Simulation summary

Ga2PdYb (No. 63)
functional: r2SCAN meta-GGA
percentage lattice strain Δa/a at 1% volume dilatation: 0.17
relative change in lattice constant b (%) for a volume expansion of 1%: 0.37
percent change in lattice parameter c per 1% change in volume: 0.45